First-principles data

compound, symmetry, system, method, result
LaNi9In2, P4/mbm, -, r²SCAN, "electrons per atom (filled shells, In 5s) 1.2; band centre from the Fermi level (filled shells, In 5s) -6.60 eV; electrons per atom (filled shells, In 5p) 2.4; band centre from the Fermi level (filled shells, In 5p) -3.87 eV"
CaAg4Zn2, I4/mmm, -, MACE-MPA-0 (machine-learned potential), lowest optical phonon at the zone centre (negative if imaginary) 44.93 cm⁻¹
CaCr2Se4, P2/m, -, r2SCAN and HSE06, static permittivity 12.9
PtCo4Mn, P2/m, -, r²SCAN, density of states within about 0.2 eV of the Fermi level 0.629 states/eV per atom; spin polarisation near the Fermi level -49.55 %; largest spin moment on one atom 3.525 μB
tongbaite (Cr3C2), -, -, r²SCAN, colour CIELAB (L*) 80; colour CIELAB (a*) -1; colour CIELAB (b*) 3; colour CIELAB (C*) 3
SrMg2Bi2, P-3m1, Li on Mg's site, HSE06, transition level above valence band (0/-1) 0.02 eV; transition level below conduction band (0/-1) 1.10 eV
TiZr4Pb5O15, P1, -, r²SCAN, density 7.93 g/cm³
OsPbF6, P-1, -, r²SCAN, mean Bader basin volume (Pb) 21.8 Å³; mean Bader basin volume (Os) 12.1 Å³; mean Bader basin volume (F) 15.1 Å³
V2Cs3Cl9, P6_3/mmc, -, r2SCAN + SOC, "orbital moments (spins along c, V) -0.019 μB; orbital moments (spins along a, V) -0.036 μB"
AuCs6H3Br2, C2/m, -, r2SCAN+rVV10, mean Bader charge (Cs) 0.79 e; mean Bader charge (Au) -0.78 e; mean Bader charge (H) -0.76 e; mean Bader charge (Br) -0.83 e
Mg30NiAlO32, P4/mmm, -, HSE06, sizes of the largest moments within atomic spheres (Ni) 0.94 μB
KAgSiAs2, Cmme, -, r2SCAN+rVV10, hole mass (along a) 0.10 m_e; hole mass (along b) 1.1 m_e; hole mass (along c) 1.5 m_e
Ru5MnZr6, Immm, -, r²SCAN, field gradient Vzz (Mn) -0.68 ×10²¹ V/m²; field gradient's asymmetry (Mn) 0.49; quadrupole coupling size (Mn) 5.44 MHz; highest NQR line (Mn) 1.56 MHz
OsErB2, Pnma, -, r²SCAN, field gradient's asymmetry (B) 0.96; quadrupole coupling size (B) 0.373 MHz; highest NQR line (B) 0.213 MHz
NpK3Si2O8, C2/m, -, r²SCAN, magnetisation 0.11 T
Mn3MoC, Pm-3m, -, r²SCAN, volume 11.2 Å³/atom
1T-SiTe2, P-3m1, (0001) in-plane biaxial strain of +2.4%, r2SCAN+rVV10, "density of states within about 0.2 eV of the Fermi level 0.462 states/eV per atom; mean Fermi velocity 3.916 10⁵ m/s; energy relative to the unstrained cell 12.56 meV/atom; mean in-plane stress, positive in tension 2.793 GPa"
Ce5Al, P6/mmm, -, r²SCAN, states at the Fermi level 1.82 per eV per atom
Ti6TaAl5, Cmmm, -, r²SCAN, unscreened plasma energy of free electrons 2.06 eV; least unscreened plasma energy over polarisations 1.98 eV; lowest plasmon 17.00 eV; plasmonic quality −ε1/ε2 at 633 nm 0.01; sunlight absorbed by an opaque piece 42 %; daylight through a 10 nm film 19 %
BiAlO4, Cmmm, -, B3LYP, calculated smallest direct gap 1.699 eV
Mn2LaGe2, I4/mmm, -, r²SCAN, rms displacement along one axis at 0 K (La) 0.035 Å; rms displacement along one axis at 0 K (Mn) 0.045 Å; rms displacement along one axis at 0 K (Ge) 0.041 Å
Sr3P4, Fdd2, "sulfur substituting for phosphorus, 16b site (0.09, 0.17, 0.99), under growth conditions most favorable to the defect", r2SCAN+rVV10 with HSE06 band edges, formation energy with Fermi level at valence band top (charge +1) 0.65 eV; formation energy with Fermi level at valence band top (charge 0) 1.19 eV; formation energy with Fermi level at valence band top (charge -1) 2.13 eV
In2ZnRh, P6_3/mmc, -, r²SCAN, mean Bader charge (Rh) -0.96 e; mean Bader charge (Zn) 0.23 e; mean Bader charge (In) 0.37 e
C22H36F8I2N2O2, P-1, -, r2SCAN+rVV10, field gradient Vzz (O) -20.8 ×10²¹ V/m²; field gradient's asymmetry (O) 0.90; quadrupole coupling size (O) 12.9 MHz; highest NQR line (O) 3.46 MHz; field gradient Vzz (N) -6.80 ×10²¹ V/m²; field gradient's asymmetry (N) 0.75